Simulation summary

| formula | symmetry | method | result |
|---|---|---|---|
| hexagonal GdInO3 | - | DFT-r2SCAN | unit cell volume (30 atoms) 432.0 Å³; volume per atom 14.40 Å³ |
| TaMnPt6 intermetallic | P4/mmm | DFT-r2SCAN | unit cell volume 122.7 Å³; number of atoms in the cell 8 |
| tungsten vanadium silicide W2VSi2 | P4/mbm | r2SCAN+SOC | unit cell volume (10 atoms) 138.6 Å³ |
| La4Fe3Al16 intermetallic | P4/mmm | DFT-r2SCAN | unit cell volume 447.8 Å³; number of formula units Z 1 |
| BAlSb2 | P3m1 | DFT-PBEsol | unit cell volume (4 atoms) 93.26 Å³ |
| Dion–Jacobson RbLaNb2O7 | P4/mmm | DFT-r2SCAN | unit cell volume (Z = 1) 168.5 Å³ |
| RuPdGa2 intermetallic | Fm-3m | DFT-r2SCAN | unit cell volume (Z = 4) 222.0 Å³; volume per atom 13.87 Å³ |
| Ni4Au3In2 intermetallic | C2/m | SOGGA | unit cell volume 259.0 Å³; number of formula units Z 2 |
| rock-salt CoO | Fm-3m | DFT-r2SCAN | unit cell volume (Z = 4) 75.68 Å³ |
| magnesium zinc oxide MgZn2O3 | Imm2 | SevenNet-0 (machine-learned potential) | unit cell volume 148.6 Å³; number of atoms in the cell 12 |
| Ru5Ni2Si2Ge2 | P3m1 | MACE-MPA-0 (machine-learned potential) | unit cell volume (11 atoms) 150.8 Å³; volume per atom 13.71 Å³ |
| Nb2Co3Al | P4/mmm | DFT-r2SCAN | unit cell volume (Z = 1) 77.86 Å³ |